Calculated properties

Y4BiMgSe4 [I4/m] was studied in r2SCAN+rVV10, where its unit cell volume (20 atoms) equals 494.0 Å³ and its volume per atom equals 24.70 Å³.

Within Stillinger-Weber (force field), Cd4Te3Se [No. 215] is found to have a unit cell volume of 258.6 Å³ and a number of formula units Z of 1.

Within HSE, LiNbO3-type iron titanium trioxide is found to have a unit cell volume (hexagonal axes) of 312.6 Å³ and a number of atoms in the cell of 30.

CuAu-ordered GaAlAs2 was studied in GGA-PBE, where its unit cell volume equals 94.61 Å³ and its number of formula units Z equals 1.

Within SevenNet-0 (machine-learned potential), Li3In intermetallic [No. 221] is found to have a unit cell volume (Z = 1) of 74.44 Å³.

the rubidium plutonium bromide Rb2PuBr6 [No. 14] was studied in r2SCAN+U, where its unit cell volume (18 atoms) equals 677.7 Å³.

Within GGA-PBEsol, the hafnium zirconium titanium oxide Hf2ZrTiO8 [No. 10] is found to have a unit cell volume of 144.2 Å³ and a number of formula units Z of 1.

CsSnClI2 [No. 47] was studied in GGA-PBEsol, where its unit cell volume (5 atoms) equals 203.2 Å³.

the barium palladium phosphide BaPdP [No. 194] was studied in vdW-DF3-opt2, where its unit cell volume (Z = 2) equals 144.9 Å³ and its volume per atom equals 24.16 Å³.

Within PET-OMAD-S (machine-learned potential), bismuth antimonide [No. 160] is found to have a unit cell volume (hexagonal axes) of 193.6 Å³ and a number of atoms in the cell of 6.

Lu2CH2 [No. 119] was studied in GGA-PBEsol, where its unit cell volume equals 192.9 Å³ and its number of atoms in the cell equals 10.

Within GGA-PBEsol, the magnesium zinc selenide MgZnSe2 [No. 65] is found to have a unit cell volume of 407.8 Å³ and a number of formula units Z of 4.

vanadium(II) phosphate [No. 14] was studied in r2SCAN+U, where its unit cell volume (Z = 2) equals 302.4 Å³.

TaSiC2 [No. 186] was studied in PET-OMAD-S (machine-learned potential), where its unit cell volume equals 97.69 Å³ and its number of formula units Z equals 2.

Within rVV10, Mg2HgI4 [R-3m] is found to have a unit cell volume (hexagonal axes, Z = 3) of 742.9 Å³.

Within GGA-PBEsol, Zn2Sn2BiP2As [No. 5] is found to have a unit cell volume of 407.4 Å³ and a number of formula units Z of 2.

Within GGA-PBEsol, NiAs-type CrSb [P63/mmc] is found to have a unit cell volume (4 atoms) of 77.26 Å³ and a volume per atom of 19.32 Å³.

iridium(IV) selenide [No. 62] was studied in PBE+D3, where its unit cell volume equals 468.7 Å³ and its number of atoms in the cell equals 24.

the barium palladium oxide BaPd3O4 [No. 65] was studied in r²SCAN, where its unit cell volume equals 258.5 Å³ and its number of formula units Z equals 2.

the indium aluminum oxide InAlO3 [No. 148] was studied in DFT-LDA, where its unit cell volume (hexagonal axes) equals 309.0 Å³ and its number of formula units Z equals 6.

the calcium iron fluoride Ca3FeF8 [No. 63] was studied in PBE+U, where its unit cell volume (48 atoms) equals 736.8 Å³.

Within r2SCAN+rVV10, Cs2RbBAs2 [No. 15] is found to have a unit cell volume of 884.4 Å³ and a number of atoms in the cell of 24.

the rubidium sodium indium iodide Rb2NaInI4 [No. 10] was studied in HSEsol, where its unit cell volume (8 atoms) equals 341.5 Å³ and its volume per atom equals 42.68 Å³.

Within GGA-PBEsol, AuPbCl3 [Pm] is found to have a unit cell volume (Z = 1) of 157.2 Å³ and a volume per atom of 31.44 Å³.

Within r²SCAN, HfFe3 intermetallic [No. 166] is found to have a unit cell volume (hexagonal axes, Z = 9) of 502.2 Å³ and a volume per atom of 13.95 Å³.

tungsten digermanide [No. 139] was studied in r²SCAN, where its unit cell volume (Z = 2) equals 90.84 Å³.

dicesium cerium hexachloride [No. 225] was studied in r2SCAN+U, where its unit cell volume equals 1228 Å³, its number of formula units Z equals 4 and its volume per atom equals 34.11 Å³.

Within GGA-PBEsol, Ti2N2O [No. 139] is found to have a unit cell volume (Z = 2) of 139.3 Å³.

ZrTi3Ni4Ge4 [P-43m] was studied in MACE-MPA-0+D3(BJ) (machine-learned potential), where its unit cell volume equals 180.9 Å³ and its number of formula units Z equals 1.

Within r²SCAN, the potassium palladium silver oxide K5PdAgO2 [No. 123] is found to have a unit cell volume (9 atoms) of 260.9 Å³ and a volume per atom of 28.99 Å³.

ordered Ge0.4Si0.6Se [No. 115] was studied in r2SCAN+rVV10, where its unit cell volume equals 1918 Å³ and its number of atoms in the cell equals 80.

palladium was studied in GGA-PBEsol, where its unit cell volume (4 atoms) equals 58.09 Å³.